Computed values

We ran r2SCAN+DMFT at 600 K with U = 8.8 eV on VCaTeO<sub>6</sub> [P-31c] (u: 8.8, double counting: following, bands: r2scan, kelvin: 600) and found that its magnetic-ion contribution to the states at the poorer edge of the DMFT gap (0 if there is no gap or a wide band sets it) is 79 %.